First-principles data

When Mg<sub>5</sub>Sc<sub>4</sub>Sr (P4/mmm) is calculated with DFT-r2SCAN, the free-carrier plasma frequency is 2.86 eV, the rms Fermi velocity ⟨v_F²⟩^(1/2) is 3.04 ×10⁵ m/s, the resistivity–mean free path product (ρλ) is 20.1 ×10⁻¹⁶ Ω m², the ω<sub>p</sub>,min is 2.10 eV, the maximum Drude plasma frequency is 3.18 eV and the ρλ along the most favorable axis is 16.8 ×10⁻¹⁶ Ω m².
We ran DFT-r2SCAN on ZrScN<sub>2</sub> (R-3m) and found that its rigidity modulus is 174 GPa, its E is 419 GPa, its ν is 0.20, its crystal density is 5.82 g/cm^3, its bulk modulus B is 237 GPa and its universal elastic anisotropy index is 0.02.
When Ba8SrMg4H (I4/m) is calculated with DFT-r2SCAN, the average QTAIM charge of Ba is 0.77 e, the average QTAIM charge of Sr is 1.10 e, the average QTAIM charge of Mg is -1.59 e and the average QTAIM charge of H is -0.85 e.
We ran DFT-r2SCAN on Rh<sub>8</sub>Mg (I4/mmm) and found that its magnetic polarization J is 0.30 T and its spin polarization at the Fermi level is -9 %.
When VMnTlF<sub>6</sub> (C2) is calculated with r2SCAN + spin-orbit coupling, the spin-only magnetisation is 0.53 T.
We ran DFT-r2SCAN on hollandite Ru<sub>6</sub>BaO<sub>12</sub> (P4/n) and found that its total magnetic moment per atom is 0.00 Bohr magnetons per atom.
When cubic Ca2Sn (Fm-3m) is calculated with DFT-r2SCAN, the bulk/shear modulus ratio is 1.43, the longitudinal sound velocity v<sub>L</sub> is 4.57 km s⁻¹, the transverse wave speed c<sub>T</sub> is 2.75 km s⁻¹, the mean sound velocity v<sub>m</sub> is 3.04 km s⁻¹, the θ<sub>D</sub> is 275 K and the lower limit of lattice thermal conductivity is 0.52 W/mK.
We ran DFT-r2SCAN on GdVO4 (I41/amd) (at 600 K) and found that its cubic anharmonic force as a percentage of the harmonic force at classical thermal displacements is 19, its Γ<sub>4ph</sub> as a percentage of Γ<sub>total</sub> for heat-carrying phonons is 12 and its coherence contribution to lattice thermal conductivity in percent is 11.
When AgPt<sub>2</sub>V (P4/mmm) is calculated with DFT-r2SCAN, the rigidity modulus is 72.6 GPa, the E is 192 GPa, the ν is 0.32, the crystal density is 14.9 g/cm^3, the bulk modulus B is 178 GPa and the universal elastic anisotropy index is 0.58.
We ran r2SCAN + spin-orbit coupling on holes in CdBaAsF (P4/nmm) and found that its maximum power factor divided by relaxation time at 300 K with a Seebeck coefficient magnitude of at least 100 μV/K is 6.9 ×10¹⁰ W/(m K² s).
When Ga on Cu's site in CuGaSeS (I212121) is calculated with r2SCAN with HSE06 band edges, the unpaired electron count at charge +2 is 0.00, the unpaired electron count at charge +1 is 1 and the unpaired electron count at charge 0 is 0.00.
When Ga<sub>2</sub>Mg<sub>5</sub>(021) (Ibam) (outermost layer Mg, subsurface Mg and MgGa<sub>2</sub>) is calculated with DFT-r2SCAN, the outward relaxation of surface Mg atoms relative to the slab center is -0.16 Å.
We ran r2SCAN with HSE06 band edges on interstitial H in AlGa<sub>3</sub>N<sub>4</sub> (Cm) (in the growth regime where the defect forms most readily) and found that its defect formation energy at mid-gap is 2.03 eV.
When W2Ru3Os3 (Pm) is calculated with DFT-r2SCAN, the lightness (L*) is 80, the a* (CIELAB colour) is -1, the CIE b* is -2 and the CIELAB chroma C* is 2.
When Zn<sub>2</sub>AgMgBa<sub>2</sub> (Ibam) is calculated with DFT-r2SCAN, the Ba 5d partial density of states at the Fermi level per eV per Ba atom is 1.25, the Ag 4d partial density of states at the Fermi level per eV per Ag atom is 0.039 and the Zn 3d partial density of states at the Fermi level per eV per Zn atom is 0.005.
We ran DFT-r2SCAN on YbRhB4 (Pbam) (remark: metallic, and in good metals electrons carry most of the heat) and found that its bulk/shear modulus ratio is 1.31, its longitudinal sound velocity v<sub>L</sub> is 6.96 km s⁻¹, its transverse wave speed c<sub>T</sub> is 4.28 km s⁻¹, its mean sound velocity v<sub>m</sub> is 4.72 km s⁻¹, its θ<sub>D</sub> is 654 K and its lower limit of lattice thermal conductivity is 1.9 W/mK.
We ran DFT-r2SCAN on a-HfO<sub>2</sub> covered by Sc<sub>3</sub>Mo (remark: a learned potential made the glass) and found that its Φ<sub>m</sub>,vac (separated metal slab) is 3.08 eV and its unrelaxed W<sub>ad</sub> is 3.79 J/m^2.
We ran DFT-r2SCAN on Ag5In3 (Cmmm) and found that its bulk resistivity times mean free path along the axis where the product is largest is 11.7 ×10⁻¹⁶ Ω m².
We ran DFT-HSE06 on InTl<sub>2</sub>KBr<sub>4</sub> (P2/m) and found that its computed smallest direct gap is 2.33 eV, its computed electronic band gap E<sub>g</sub> with SOC included is 2.17 eV and its computed minimum direct band gap with spin-orbit coupling is 2.17 eV.
When Zn3MnS4 (P3m1) (at 600 K) is calculated with DFT-r2SCAN, the 50% quantile of the κ<sub>L</sub>-weighted phonon frequency distribution is 47 cm-1 and the 90% quantile of the κ<sub>L</sub>-weighted phonon frequency distribution is 110 cm-1.
We ran r2SCAN+rVV10 on a hexagonal NbAu<sub>2</sub>(10-10)/cubic HfC(100) stack and found that its ideal work of separation (W<sub>sep</sub>) is 3.00 J/m^2, its shortest interfacial contact distance is 2.20 Å and its contact potential difference Φ(NbAu<sub>2</sub>) − Φ(HfC) is -0.13 eV.
When Cu<sub>3</sub>Ni<sub>5</sub> (Cmmm) is calculated with DFT-r2SCAN, the number of 3d electrons per nickel atom in filled states is 8.9, the occupied Ni 3d band center relative to the Fermi level is -1.88 eV, the number of 3d electrons per copper atom in filled states is 9.7 and the occupied Cu 3d band center relative to the Fermi level is -3.09 eV.
We ran DFT-PBEsol on Ti substituting for Ru (site 2 of 2) in six-layer hexagonal RuBaO<sub>3</sub> (site fraction 1/6) and found that its DOS within ~0.4 eV of E<sub>F</sub> is 0.473 states/eV per atom, its spin polarisation of the electronic states near the Fermi level is -0.71 %, its total spin magnetic moment of the cell is 3.515 Bohr magnetons and its maximum local spin moment is 0.998 Bohr magnetons.
When Li4Ge3SiO10 (P1) is calculated with DFT-r2SCAN, the m* of holes at 18° from the normal to (100) is 6.6 m_e, the effective mass of holes at 18° to the c-axis is 8.0 m_e and the hole effective mass m<sub>h</sub>* at 6° from [010] is 43 m_e.